First-principles data

| compound | space group | method | result |
|---|---|---|---|
| Hf2SiGeO8 | I-4m2, No. 119 | DFT-HSE06 | volume of the conventional unit cell 265.7 Å³; number of formula units Z 2 |
| Sc2Pd3Au4 | C2/m, No. 12 | DFT-PBEsol | cell volume (Z = 2) 295.9 Å³ |